First-principles data

Li1 N8 Ti6 [No. 225] by DFT (r2SCAN) => magnetic moment per formula unit 0.00 μB
AlAsO3 [R-3] by DFT (r2SCAN) => magnetic moment per formula unit 0.00 μB
Ca1 Co5 [No. 191] by SCAN => magnetic moment per formula unit 8.75 μB
anatase HfO$_{2}$ by DFT (r2SCAN) => magnetic moment per formula unit 0.00 μB
Ni1 Rh5 [No. 164] by PBEsol+SOC (remark: another spin order may be lower) => magnetic moment per formula unit 0.67 μB
Cl1 F1 Na2 O4 [No. 46] by DFT (r2SCAN) => magnetic moment per formula unit 0.00 μB
Li2 Mn1 Sn1 [No. 225] by DFT (r2SCAN) => magnetic moment per formula unit 0.00 μB
Au1 Na2 Nb1 O2 [No. 187] by DFT (r2SCAN) => magnetic moment per formula unit 0.00 μB
CsDyHgTe3 [Cmcm] by HSE06+D3 (remark: 4f moments left out) => magnetic moment per formula unit 0.00 μB
Fe5 Mn3 W4 [No. 187] by DFT (r2SCAN) => magnetic moment per formula unit 8.62 μB
Ta$_{6}$Co$_{16}$Si$_{7}$ G phase by DFT (r2SCAN) (remark: the magnetic order is undecided) => magnetic moment per formula unit 0.00 μB
C15 GdFe$_{2}$ by hybrid DFT (HSE06) => magnetic moment per formula unit 3.20 μB
K3 Li1 Si4 [No. 198] by hybrid DFT (HSE06) => magnetic moment per formula unit 0.00 μB
In1 La3 Mn1 S7 [No. 173] by DFT (r2SCAN) => magnetic moment per formula unit 0.00 μB
Pb4 Pd1 Rh1 [No. 97] by DFT (r2SCAN) => magnetic moment per formula unit 0.00 μB
CsRb2SiF7 [P4/mbm] by DFT (r2SCAN) => magnetic moment per formula unit 0.00 μB
Cs3 Ga1 O4 Zn1 [No. 19] by DFT (r2SCAN) => magnetic moment per formula unit 0.00 μB
Bi1 In2 Se4 [No. 74] by r2SCAN+rVV10 => magnetic moment per formula unit 0.00 μB
monoclinic BiMnO$_{3}$ [No. 15] by r2SCAN+U => magnetic moment per formula unit 4.0 μB
wurtzite ZnTe [No. 186] by DFT (r2SCAN) => magnetic moment per formula unit 0.00 μB
In3 N4 Sn1 Y4 [No. 129] by DFT (r2SCAN) => magnetic moment per formula unit 0.00 μB
Cr1 Na1 O4 [No. 63] by DFT (r2SCAN) => magnetic moment per formula unit 1.00 μB
Bi1 S6 Ta3 [No. 167] by hybrid DFT (HSE06) => magnetic moment per formula unit 0.00 μB
La6C2As5H6 [R-3m] by r2SCAN+D4 => magnetic moment per formula unit 0.00 μB
Al1 Pt3 Y2 [No. 166] by DFT (r2SCAN) => magnetic moment per formula unit 0.00 μB
Bi2 Cd3 O6 [No. 2] by DFT (r2SCAN) => magnetic moment per formula unit 0.00 μB
Ba1 Ge1 O5 Sr2 [No. 140] by hybrid DFT (HSE06) => magnetic moment per formula unit 0.00 μB
Cs2 F1 Pb1 Sb1 [No. 160] by r2SCAN+rVV10 => magnetic moment per formula unit 0.00 μB
Ag2 Ga1 In1 Te4 [No. 82] by HSEsol => magnetic moment per formula unit 0.00 μB
Ge2 Pd4 Si2 V2 Zr1 [No. 71] by hybrid DFT (HSE06) (remark: another spin order may be lower) => magnetic moment per formula unit 5.15 μB
Mn5 Ni2 Pt1 [No. 139] by DFT (PBEsol) (remark: doubtful; another spin order may be lower) => magnetic moment per formula unit 6.17 μB
Co1 S4 Ti2 [No. 12] by DFT (r2SCAN) => magnetic moment per formula unit 0.00 μB